Simulation summary

crystal & space group & functional & result \\
\hline
Zr2N & Pnnm & DFT (r2SCAN) & unit cell volume 96.82 Å³; number of atoms in the cell 6; volume per atom 16.14 Å³ \\
Zn$_{3}$HgS$_{2}$Se$_{2}$ & R3m & SevenNet-0 (machine-learned potential) & volume of the conventional unit cell (hexagonal axes) 565.1 Å³; number of formula units Z 3 \\
RuB$_{26}$N$_{27}$ & Cm & r2SCAN+rVV10 & cell volume V 956.9 Å³; number of formula units Z 2; volume per atom 8.860 Å³ \\
Ca2AsN3 & Cmc21 & MACE-MPA-0 (machine-learned potential) & cell volume V 373.6 Å³; number of formula units Z 4; volume per atom 15.57 Å³ \\
Pt2Pd2Ag & C2/m & DFT-PBEsol & unit cell volume 150.7 Å³; number of atoms in the cell 10 \\
Mg$_{2}$Pd$_{5}$P$_{2}$ & P4/mmm & r2SCAN+rVV10 & volume of the unit cell 136.4 Å³; number of formula units Z 1 \\
Hf$_{2}$CuAl$_{3}$ & Cm & PET-MAD-S 1.6 (machine-learned potential) & unit cell volume 200.2 Å³; number of atoms in the cell 12 \\
TaRuNiAl & P4mm & DFT (r2SCAN) & cell volume V (Z = 1) 55.78 Å³ \\
Be15SiB2C6 & P-4m2 & DFT (r2SCAN) & cell volume V (24 atoms) 172.6 Å³ \\
Cs$_{2}$Na$_{2}$SiO$_{4}$ & P$\bar{1}$ & MACE-MPA-0 (machine-learned potential) & conventional cell volume (18 atoms) 348.6 Å³ \\
antifluorite potassium sulphide & - & DFT-PBEsol & conventional cell volume 395.9 Å³; number of atoms in the cell 12 \\
Y$_{3}$Si$_{2}$N & P4/mbm & DFT (r2SCAN) & volume of the unit cell 237.6 Å³; number of formula units Z 2 \\
NaLiNb2O6 & R3 & DFT-PBE & cell volume (hexagonal axes) 370.6 Å³; number of formula units Z 3; volume per atom 12.35 Å³ \\
VMoO5 & P4/n & rVV10 & unit cell volume (14 atoms) 189.0 Å³ \\
Pb$_{2}$SeS & P4mm & r2SCAN+rVV10 & conventional cell volume 110.8 Å³; number of formula units Z 1 \\
HfTi2N2O & I4mm & PET-OMat-S (machine-learned potential) & volume of the conventional unit cell (Z = 2) 126.7 Å³ \\